crystal & symmetry & functional & result \\
\hline
Zn$_2$TeSe & Cm & DFT-PBEsol & unit cell volume (16 atoms) 400.3 Å³ \\
CsCl-type TmCd & Pm$\bar{3}$m & BLYP & volume of the conventional unit cell 52.66 Å³; number of formula units Z 1 \\
scandium indium nitride (Sc$_6$In$_2$N$_5$) & P6$_3$/mmc & r2SCAN+rVV10 & cell volume V (Z = 2) 365.3 Å³ \\
intermetallic ScZn$_2$ & P6/mmm & DFT (LDA) & unit-cell volume (Z = 1) 47.85 Å³ \\
copper indium tin selenide (CuInSnSe$_4$) & I$\bar{4}$ & DFT-HSE06 & unit-cell volume 383.7 Å³; number of formula units Z 2; volume per atom 27.41 Å³ \\
barium iron niobium oxide (Ba$_2$FeNbO$_6$) & Pmm2 & PET-OMat-S (machine-learned potential) & unit cell volume (Z = 1) 140.2 Å³ \\
FeNi5 & P4/mmm & DFT-PBEsol & unit-cell volume (6 atoms) 63.09 Å³ \\
zirconium silicide (ZrSi) & P6$_3$/mmc & vdW-DF-cx & cell volume V (Z = 2) 96.65 Å³ \\
lithium tantalum telluride (Li$_3$TaTe$_4$) & I$\bar{4}$3m & DFT-r2SCAN & volume of the unit cell (64 atoms) 1626 Å³; volume per atom 25.40 Å³ \\
Y2WCrSi2C & Cm & DFT-r2SCAN & unit cell volume (Z = 2) 235.8 Å³ \\
cadmium zinc selenide (Cd$_3$ZnSe$_4$) & R3m & Stillinger-Weber (force field) & unit cell volume (hexagonal axes) 631.7 Å³; number of formula units Z 3; volume per atom 26.32 Å³ \\
vanadium beryllium boride (V$_2$BeB$_2$) & P4/mbm & DFT-r2SCAN & cell volume (10 atoms) 88.70 Å³ \\
intermetallic AgIn$_2$ & Fm$\bar{3}$m & DFT-PBEsol & conventional cell volume (12 atoms) 283.1 Å³ \\
La$_6$SnP$_2$Te$_3$ & C2/m & r2SCAN+rVV10 & cell volume (Z = 2) 767.8 Å³ \\
Ge$_2$Sb$_2$Te$_5$ & Cm & DFT-r2SCAN & volume of the unit cell (Z = 2) 573.0 Å³; volume per atom 31.83 Å³ \\
intermetallic Mg$_2$Ir & I4/mmm & DFT-PBE & volume of the unit cell 101.6 Å³; number of atoms in the cell 6; volume per atom 16.93 Å³ \\
ScIrGa & P-62m & DFT-r2SCAN & unit-cell volume (9 atoms) 152.6 Å³ \\
intermetallic MgRhAuZn & F$\bar{4}$3m & DFT-r2SCAN & unit-cell volume (Z = 4) 238.7 Å³ \\
B2 YIr & - & DFT-r2SCAN & unit cell volume 39.92 Å³; number of formula units Z 1; volume per atom 19.96 Å³ \\
C$_{10}$H$_{16}$Ag$_2$Br$_4$N$_4$ & P2$_1$/c & r2SCAN+rVV10 & conventional cell volume 874.1 Å³; number of atoms in the cell 72; volume per atom 12.14 Å³ \\
Hf$_2$O$_3$Se & P2$_1$ & r2SCAN+rVV10 & unit-cell volume (12 atoms) 174.4 Å³ \\
Sr4Cu4ScAl3N4 & I4mm & DFT-r2SCAN & unit cell volume 571.1 Å³; number of formula units Z 2 \\
InAlN2 & I-42d & PET-OMAD-S (machine-learned potential) & conventional cell volume 203.8 Å³; number of atoms in the cell 16; volume per atom 12.74 Å³ \\
K$_2$NO$_8$I & I$\bar{4}$m2 & MACE-MPA-0 (machine-learned potential) & conventional cell volume (Z = 2) 471.5 Å³ \\
titanium vanadium aluminum nitride (Ti$_3$VAl$_2$N$_2$) & P3m1 & OFR2 & volume of the unit cell (8 atoms) 100.4 Å³ \\
CoIrGe2 & P21/m & DFT-r2SCAN & conventional cell volume (8 atoms) 115.4 Å³ \\
intermetallic RbAu & Pm$\bar{3}$m & DFT (LDA) & volume of the unit cell 59.00 Å³; number of atoms in the cell 2 \\
FePO$_4$ & P$\bar{4}$2c & r2SCAN+U & unit cell volume 157.0 Å³; number of formula units Z 2 \\
calcium platinum antimonide (Ca$_3$PtSb$_2$) & Pnma & r2SCAN+rVV10 & unit-cell volume (Z = 4) 655.4 Å³ \\
Hg$_2$Cd$_3$S$_2$Te$_3$ & Imm2 & HISS & unit cell volume 612.1 Å³; number of formula units Z 2 \\
intermetallic Ta$_2$CrCo & P4/mmm & HISS & unit-cell volume (Z = 1) 56.80 Å³ \\
intermetallic Fe$_3$Zn & Pm$\bar{3}$m & DFT-PBE & unit cell volume 48.76 Å³; number of formula units Z 1; volume per atom 12.19 Å³ \\